{"formula": "intermetallic CoPtZnAl", "sg": "F-43m", "xc": "r2SCAN", "mean net atomic charge of Co from Bader analysis [e]": -0.30, "mean net atomic charge of Pt from Bader analysis [e]": -2.17, "mean net atomic charge of Zn from Bader analysis [e]": 0.44, "mean net atomic charge of Al from Bader analysis [e]": 2.03}